Simulation summary

Tl2Hg2PdCl8 (C2/m, No. 12) by r²SCAN+rVV10 => formation energy -0.96 eV per atom
LaTh4Se5 (C2/m) by r²SCAN+rVV10 => mean Bader basin volume (La) 22.8 Å³, mean Bader basin volume (Th) 24.2 Å³, mean Bader basin volume (Se) 28.7 Å³
pyrite-type cobalt phosphosulphide by r²SCAN+rVV10 => bulk modulus 164 GPa
Sr2PdPtPb6 (Amm2), on the lattice of Sr2PdPtSn6 by HSE06 hybrid DFT => density of states within about 0.2 eV of the Fermi level 0.297 states/eV per atom
CuHgSeI (Pbam) by r²SCAN+rVV10 => bulk modulus 36 GPa
C8H4O4Zn (P21/c) by r²SCAN+rVV10 => bulk modulus 18 GPa
C24H20CuN14O6 (P-1) by r²SCAN+rVV10 => energy above hull 371 meV/atom, cohesive energy 4.95 eV/atom, density 1.77 g/cm³
NbTaCo3Ir (R3m, No. 160) by HSE06 hybrid DFT (remark: doubtful) => volume 14.1 Å³ per atom
Sc5MgZn4 (P4/mmm) by r2SCAN meta-GGA => field gradient Vzz (Mg) -0.14 ×10²¹ V/m², field gradient's asymmetry (Mg) 0.00, quadrupole coupling size (Mg) 0.673 MHz, highest NQR line (Mg) 0.202 MHz
K8AuI3Br4 (R-3m, No. 166) by r²SCAN+rVV10 => field gradient Vzz (I) -2.66 ×10²¹ V/m², field gradient's asymmetry (I) 0.73, quadrupole coupling size (I) 44.2 MHz, highest NQR line (I) 12.2 MHz
stannite Cu2HgSnS4, copper-site cadmium, 12.5% Cd by SCAN => computed gap between filled and empty levels 0.000 eV
CuMg2GaS4 (I-42m, No. 121) by r2SCAN meta-GGA => magnetic moment 0.00 μB per atom
RbCuGaF6 (C2), at 300 K by r2SCAN meta-GGA => lattice thermal conductivity within one 100 nm grain (a) 1.3 W/(m K), lattice thermal conductivity within one 100 nm grain (b) 1.4 W/(m K), lattice thermal conductivity within one 100 nm grain (c) 0.71 W/(m K)
K2TlFeF6 (P21/c, No. 14) by r²SCAN+U => electrons per atom (filled shells, Fe 3d) 5.5, band centre from the valence band top (filled shells, Fe 3d) -5.71 eV, electrons per atom (filled shells, F 2p) 5.7, band centre from the valence band top (filled shells, F 2p) -2.72 eV
Rh2CuAl (Fm-3m, No. 225) by r2SCAN meta-GGA => lowest optical phonon at the zone centre (negative if imaginary) 185.8 cm⁻¹
neon (Ne) (Im-3m, No. 229), +2% biaxial strain in the (001) plane by TASK (remark: doubtful) => hole mass (harmonic mean over directions) 6.988 m_e
YGe2 (Cmcm, No. 63) by r2SCAN meta-GGA => formation energy -0.66 eV per atom
CaCl2·2H2O (Pbcn, No. 60), p-type conduction by HSE06 with spin–orbit coupling => Seebeck coefficient at 900 K (doping 1e+18 per cm³) 831 μV/K, Seebeck coefficient at 900 K (doping 1e+19 per cm³) 633 μV/K, Seebeck coefficient at 900 K (doping 1e+20 per cm³) 434 μV/K, Seebeck coefficient at 900 K (doping 1e+21 per cm³) 232 μV/K
Sr2Au3Ga (Fmmm, No. 69) by r2SCAN meta-GGA => mean Bader charge (Sr) 1.44 e, mean Bader charge (Au) -0.97 e, mean Bader charge (Ga) 0.02 e
Mn2CoNi2PtAl2 (P-4m2) by r2SCAN meta-GGA => interband ε2 (3 eV) 10, interband ε2 (5 eV) 7.6
Hf2Ag3 (P4/nmm, No. 129) by r2SCAN meta-GGA => states at the Fermi level per eV per atom of its element (Hf 5d) 0.42, states at the Fermi level per eV per atom of its element (Ag 4d) 0.022
NbFe6Ga3Al2 (P2/m, No. 10) by r2SCAN meta-GGA => volume 13.2 Å³ per atom
CaAuInAl (Amm2, No. 38) by r2SCAN meta-GGA => plasma frequency 4.21 eV, rms Fermi velocity 7.27 ×10⁵ m/s, resistivity times mean free path 22.0 ×10⁻¹⁶ Ω m², lowest plasma frequency 3.47 eV, highest plasma frequency 5.11 eV, resistivity times mean free path along best axis 15.4 ×10⁻¹⁶ Ω m²
cryolite-type sodium hexafluorogallate by r2SCAN meta-GGA => electron effective mass 0.58 electron masses
VRh (Cmmm, No. 65) by DFT (PBEsol) => density of states within about 0.2 eV of the Fermi level 0.830 states/eV per atom, mean Fermi velocity 2.698 10⁵ m/s, shear modulus (Hill average) 95.35 GPa, Young's modulus (Hill average) 254.5 GPa, Poisson's ratio (Hill average) 0.335, longitudinal speed of sound in a polycrystal 6.287 km/s
Sr7Ga16CrTe16Se16 (P2, No. 3) by r2SCAN meta-GGA => formation energy -0.97 eV per atom
La2TiO5(100)/Si(100), fit 2 by r²SCAN+rVV10 with HSE06 band edges => valence offset (film less substrate) -3.25 eV, conduction offset (film less substrate) 0.732 eV
CaAl2Ge2 (P63/mmc, No. 194) by r2SCAN meta-GGA => states at the Fermi level per eV per atom of its element (Ca 3d) 0.096, states at the Fermi level per eV per atom of its element (Al 3p) 0.039, states at the Fermi level per eV per atom of its element (Ge 4s) 0.014, states at the Fermi level per eV per atom of its element (Ge 4p) 0.13
P-3m1 MgCl2(0001) on Fm-3m PbS(111) by r²SCAN+rVV10 => work of separation 0.129 J/m², shortest distance across 3.45 Å, interface dipole -0.150 eV
Zr12In3Sb (Pmmm, No. 47), 121Sb Mössbauer spectrum by r2SCAN meta-GGA => isomer shift against InSb (Sb) 2.42 mm/s, quadrupole coupling (Sb) -0.38 mm/s, field gradient Vzz (Sb) 0.86 ×10²¹ V/m², field gradient's asymmetry (Sb) 0.45
Mg3Cu2In (P4/mmm, No. 123), +0.75% biaxial strain in the (001) plane by r2SCAN meta-GGA => volume 17.8 Å³ per atom
Ti2Al4C5 (R-3m) by r2SCAN meta-GGA => absorption of a small sphere in water (400 to 700 nm) 15 μm²/μm³, absorption of a small sphere in water (700 to 1350 nm) 6.2 μm²/μm³